crystal & symmetry & method & remark & total spin moment [μB per formula unit] \\
\hline
MnGeO2 & Cmc2_1, orthorhombic & vdW-DF-C09 & - & 0.00 \\
Ce2Li2O2TeS & Imma & r²SCAN & another spin order may be lower & 2.0 \\
Ga3Te2S & Cmcm, orthorhombic & optB86b-vdW & - & 0.00 \\
GeSi2C3 & Cmc2_1, orthorhombic & r²SCAN+rVV10 & - & 0.00 \\
TiTa3C & Pmn2_1, orthorhombic & r²SCAN & - & 0.00 \\
CrPt2Cu & P4/mmm, tetragonal & r²SCAN & - & 0.00 \\
NiH3IO6·6H2O & Pc, monoclinic & r²SCAN+rVV10 & - & 2.00 \\
CrPdAu2 & P4/mmm, tetragonal & r²SCAN & - & 0.00 \\